Computed values

At the r2SCAN+rVV10 level, La<sub>6</sub>As<sub>2</sub>TeS<sub>3</sub> (#12) shows an elastic tensor component C<sub>11</sub> of 173 GPa, an elastic tensor component C<sub>12</sub> of 25.6 GPa, an elastic tensor component C<sub>13</sub> of 29.9 GPa, an elastic tensor component C<sub>22</sub> of 130 GPa, an elastic tensor component C<sub>23</sub> of 73.3 GPa and an elastic tensor component C<sub>33</sub> of 124 GPa. According to r²SCAN, Ca<sub>2</sub>(Se<sub>2</sub>O<sub>5</sub>)(SeO<sub>3</sub>) (#2) has an elastic tensor component C<sub>11</sub> of 90.3 GPa, an elastic tensor component C<sub>12</sub> of 22.4 GPa, an elastic tensor component C<sub>13</sub> of 34.6 GPa, an elastic tensor component C<sub>22</sub> of 52.4 GPa, an elastic tensor component C<sub>23</sub> of 21.3 GPa and an elastic tensor component C<sub>33</sub> of 90.7 GPa. At the r²SCAN level, CaAu<sub>3</sub>Ga<sub>4</sub> (#123) shows an elastic tensor component C<sub>11</sub> of 106 GPa, an elastic tensor component C<sub>12</sub> of 58.2 GPa, an elastic tensor component C<sub>13</sub> of 80.9 GPa, an elastic tensor component C<sub>33</sub> of 113 GPa, an elastic tensor component C<sub>44</sub> of 24.8 GPa and an elastic tensor component C<sub>66</sub> of 17.8 GPa. According to r2SCAN+U+rVV10, MoOF<sub>2</sub> (#71) has an elastic tensor component C<sub>44</sub> of 5.4 GPa, an elastic tensor component C<sub>55</sub> of 14.9 GPa and an elastic tensor component C<sub>66</sub> of 41.0 GPa.